MACE-MPA-0 (machine-learned potential) predicts that SnBa₂P₂ [Immm, no. 71] has a bulk modulus of 45 GPa.
r²SCAN gives Ni₄YbB [P6/mmm, no. 191] a mean Bader charge (Yb) of 1.47 e, a mean Bader charge (Ni) of -0.29 e and a mean Bader charge (B) of -0.29 e.
r2SCAN+U gives CoNiAgF₆ [C2/c, no. 15] a mean Bader basin volume (Ag) of 19.1 Å³, a mean Bader basin volume (Ni) of 8.9 Å³, a mean Bader basin volume (Co) of 7.5 Å³ and a mean Bader basin volume (F) of 13.9 Å³.
HSE06 predicts that the (100) surface of Hf8Sn [I4/mmm] (9.5 Å film) has a work function of 3.55 eV.
r2SCAN+rVV10 shifted to the HSE06 gap predicts that anti-K2NiF4-type Ba₄Sb₂O has a calculated onset above band gap of 0.02 eV, an onset of direct absorption at 10 per μm of 2.08 eV, a direct absorption at 589 nm of 10 per μm and an efficiency of an ideal solar cell 0.5 μm thick by direct absorption of 31.8 %.
r²SCAN predicts that La2Ni3ZnGe4 [P-4m2] has a permittivity at 633 nm (ε1) of 2.5 and a permittivity at 633 nm (ε2) of 13.
HSE06 with spin–orbit coupling predicts that holes in orthorhombic CaZrO3 [Pnma] has a Seebeck coefficient at 600 K (doping 1e+18 per cm³) of 828 μV/K, a Seebeck coefficient at 600 K (doping 1e+19 per cm³) of 630 μV/K, a Seebeck coefficient at 600 K (doping 1e+20 per cm³) of 434 μV/K and a Seebeck coefficient at 600 K (doping 1e+21 per cm³) of 252 μV/K.
r²SCAN gives SnZrCd₂O₆ [R3, no. 146] a hole mass (in the ab plane) of 2.5 m_e and a hole mass (along c) of 3.3 m_e.